Formula  Symmetry  System  Functional  Remark  Direction-averaged optical dielectric constant  Polarization-averaged long-wavelength refractive index
monoclinic NaLaSeS  C2/m  -  r²SCAN+D3(BJ)-ATM  -  5.049  2.247
monoclinic KTl2TaO4  Cm  ε_biax = -0.5% in the (001) plane  AK13  -  3.482  1.866
tetragonal Tl2PtBr2Cl4  I4/mmm  -  DFT (PBEsol)  doubtful  4.999  2.236
wurtzite-derived Zn2PN3  -  ε_biax = +1% in the (010) plane  r²SCAN+D4  -  5.048  2.247
monoclinic ZnCdSSe  Cm  -  DFT (PBEsol)  doubtful  6.819  2.611